Computed values

Na3YbCl6 (No. 146) by r2SCAN+rVV10 -> largest spin moment within a sphere 0.89 μB
PbFe3(PO4)(SO4)(OH)6 (No. 160) by r2SCAN+U -> largest spin moment within a sphere 4.01 μB